When Mg6GaAl (#38) is calculated with r2SCAN, the orbital-resolved DOS at E_F for Ga 4s (eV⁻¹ per Ga atom) is 0.10, the orbital-resolved DOS at E_F for Ga 4p (eV⁻¹ per Ga atom) is 0.57 and the orbital-resolved DOS at E_F for Al 3p (eV⁻¹ per Al atom) is 0.53. We ran r2SCAN on Cu2Si (#12) and found that its orbital-resolved DOS at E_F for Cu 3d (eV⁻¹ per Cu atom) is 0.10 and its orbital-resolved DOS at E_F for Si 3p (eV⁻¹ per Si atom) is 0.37.